Task: estimate the HSE06+SOC result for electron carriers in Li$_8$TaNb$_7$O$_{24}$ (space group R3, #146).
Answer: Seebeck coefficient at 300 K (doping 1e+18 per cm³) -712 μV/K, Seebeck coefficient at 300 K (doping 1e+19 per cm³) -514 μV/K, Seebeck coefficient at 300 K (doping 1e+20 per cm³) -320 μV/K and Seebeck coefficient at 300 K (doping 1e+21 per cm³) -153 μV/K